DFT results

With DFT-r2SCAN, we obtain for Na2Cu2MnS4 (C2/m) a resistivity times mean free path along worst axis of 384 ×10⁻¹⁶ Ω m².